hexagonal KGeAs in P63mc, wavelength: 630, thickness: 600, diameter: 10, bias: 0.5, gap: HSE06, bands: semilocal / a photodiode's simulation (drift-diffusion, with HSE06's gap and AMSET on r²SCAN's bands) / photodetector bandwidth 48.62 GHz / quantum efficiency under 630 nm illumination 97 % / bandwidth-efficiency product 47.12 GHz / photocurrent density at saturation 5220.3 A/cm²
Mg2HgTe3 in Cc / a photodiode's simulation (drift-diffusion, with HSE06's gap and carriers and r²SCAN's spectrum) (remark: for evenly absorbed light, since the calculation absorbs none) / photodetector bandwidth 7.95 GHz / photocurrent density at saturation 2531.5 A/cm²
orthorhombic Th5SnO12 in Pca21, wavelength: 248, thickness: 2000, diameter: 80, bias: 5, gap: HSE06, bands: semilocal, shift: 0.34 / a photodiode's simulation (drift-diffusion from r²SCAN and HSE06, with an input set by hand) (remark: with an input set by hand) / photodetector bandwidth 2.08 GHz / quantum efficiency under 248 nm illumination 91 % / bandwidth-efficiency product 1.90 GHz / photocurrent density at saturation 647.2 A/cm²